Computed values

crystal & space group & case & theory & remark & surface energy per unit area [J/m²] \\
\hline
Li2Mg2SiTe & R-3m & (01-18) surface & DFT (r2SCAN) & - & 0.61 \\
(110)-oriented cubic TlPr₃O₆ surface & #206 & - & DFT (r2SCAN) & - & 0.88 \\
monoclinic PbSnO₃ (lead metastannate) & #12 & (100) slab, 18.8-Å-thick slab & DFT (PBEsol) & - & 0.34 \\
MnFeAl4 & P4/mmm & (101) surface, 5.6 Å film & DFT (PBEsol) & doubtful & 2.30 \\
Ba2LaRuNb4O15 & P4/mbm & (101) surface & DFT (r2SCAN) & - & 1.10 \\
β-HgS & F-43m & (211) surface & r²SCAN+rVV10 & - & 0.35 \\
Pd5Cu2Sb & I4/mmm & (100) surface, 10.1 Å film & optPBE-vdW & doubtful: it includes the strain energy of another functional's geometry & 1.40 \\
(151)-oriented orthorhombic HfGaGe surface & #63 & - & DFT (r2SCAN) & - & 1.31 \\